With HSE06 + SOC, we obtain for electrons in Cu2MoS4 [P-42m] a thermoelectric power at 600 K and a carrier density of 1e+18 cm⁻³ of -694 μV K⁻¹, a thermoelectric power at 600 K and a carrier density of 1e+19 cm⁻³ of -496 μV K⁻¹, a thermoelectric power at 600 K and a carrier density of 1e+20 cm⁻³ of -303 μV K⁻¹ and a thermoelectric power at 600 K and a carrier density of 1e+21 cm⁻³ of -137 μV K⁻¹.
With r²SCAN, we obtain for KYP4O12 [P21] a largest thickness-shear coupling k² of 2.4 %, a maximum effective transverse piezoelectric coefficient e_31,f of 0.40 C m⁻² and a largest energy harvesting figure of merit e_31,f²/ε of 2.4 GPa.